Zn2SiS4 (space group I-4), temperature: 300 | r2SCAN | lattice thermal conductivity along the most conductive direction at room temperature (BTE, r2SCAN) 11.28 W/(m·K) | Tr(κ$_{L}$)/3 of the isotopically pure material at room temperature (BTE, r2SCAN functional) 11.33 W/(m·K) | four-phonon contribution to the total scattering rate of heat-carrying phonons at room temperature (BTE, r2SCAN) 6.4 % | Λ$_{50}$ at room temperature (phonon BTE, r2SCAN) 207.7 nm | lattice thermal conductivity along the a axis at room temperature from the Boltzmann transport equation with r2SCAN 11.28 W/(m·K) | lattice thermal cond. κ$_{latt}$ ∥ b (T = 300 K, r2SCAN, Boltzmann eq.) 11.28 W/(m·K)